With DFT-r2SCAN, we obtain for HgS [P42/mnm] a volume of the unit cell (Z = 4) of 218.7 Å³ and a volume per atom of 27.34 Å³. Calculations on LaPtSn3 [I4mm] with rev-vdW-DF2 yield a volume of the unit cell of 268.7 Å³ and a number of formula units Z of 2.